First-principles data

Formula & Symmetry & Method & Result \\
\hline
monoclinic K$_{6}$IBr$_{3}$Cl$_{2}$ & #12 & r²SCAN+rVV10 & distance to the convex hull 14 meV per atom; atomization energy per atom 3.19 eV/atom; D$_{calc}$ 2.68 g cm⁻³; formation energy per atom including spin-orbit coupling -2.017 eV/atom \\
KPSeS2 & Immm & r²SCAN+rVV10 & distance to the convex hull 12 meV per atom; atomization energy per atom 3.39 eV/atom; D$_{calc}$ 2.69 g cm⁻³ \\
tetragonal Ca$_{2}$FeO$_{3}$Cl & #129 & r²SCAN+U & distance to the convex hull 6 meV per atom; D$_{calc}$ 3.61 g cm⁻³ \\
sillenite-type Bi$_{12}$CrO$_{20}$ & - & r²SCAN+U & distance to the convex hull 1 meV per atom; D$_{calc}$ 9.02 g cm⁻³; formation energy per atom including spin-orbit coupling -1.292 eV/atom \\
cubic ZrCoAs & #216 & r²SCAN & distance to the convex hull 0.0 meV per atom; atomization energy per atom 5.32 eV/atom; D$_{calc}$ 7.65 g cm⁻³ \\
C6H19N7O4 & P-1 & r²SCAN+rVV10 & distance to the convex hull 56 meV per atom; atomization energy per atom 4.25 eV/atom; D$_{calc}$ 1.32 g cm⁻³ \\
monoclinic RbTlAgF$_{6}$ & #5 & r²SCAN & distance to the convex hull 59 meV per atom; atomization energy per atom 3.21 eV/atom; D$_{calc}$ 4.75 g cm⁻³; formation energy per atom including spin-orbit coupling -1.978 eV/atom \\
rhombohedral CsClF$_{6}$ & #166 & r²SCAN & distance to the convex hull 0.0 meV per atom; atomization energy per atom 2.20 eV/atom; D$_{calc}$ 3.27 g cm⁻³ \\
CeCBr & C2/m & r²SCAN+rVV10 & distance to the convex hull 13 meV per atom; atomization energy per atom 5.77 eV/atom; D$_{calc}$ 5.44 g cm⁻³ \\
CsTl2AsO4 & Imm2 & r²SCAN & distance to the convex hull 29 meV per atom; atomization energy per atom 3.77 eV/atom; D$_{calc}$ 6.56 g cm⁻³; formation energy per atom including spin-orbit coupling -1.343 eV/atom \\
trigonal TlNpCl$_{6}$ & #163 & r²SCAN+U & distance to the convex hull 77 meV per atom; D$_{calc}$ 4.13 g cm⁻³ \\
rhombohedral Na$_{4}$In$_{3}$SbSe$_{8}$ & #166 & r²SCAN+rVV10 & distance to the convex hull 13 meV per atom; atomization energy per atom 3.24 eV/atom; D$_{calc}$ 5.12 g cm⁻³; formation energy per atom including spin-orbit coupling -0.932 eV/atom \\
tetragonal Sr$_{2}$CoN$_{2}$ & #139 & r²SCAN & distance to the convex hull 0.0 meV per atom; atomization energy per atom 4.26 eV/atom; D$_{calc}$ 4.70 g cm⁻³ \\
monoclinic NaBi(SeO$_{4}$)$_{2}$ & #12 & r²SCAN & distance to the convex hull 23 meV per atom; atomization energy per atom 3.66 eV/atom; D$_{calc}$ 4.61 g cm⁻³; formation energy per atom including spin-orbit coupling -1.015 eV/atom \\
CdBrCl & R3m & r²SCAN+rVV10 & distance to the convex hull 6 meV per atom; atomization energy per atom 2.61 eV/atom; D$_{calc}$ 4.72 g cm⁻³ \\
tetragonal ordered KI$_{0.2}$Br$_{0.8}$ & #139 & r²SCAN+rVV10 & distance to the convex hull 11 meV per atom; atomization energy per atom 3.11 eV/atom; D$_{calc}$ 2.90 g cm⁻³; formation energy per atom including spin-orbit coupling -1.906 eV/atom \\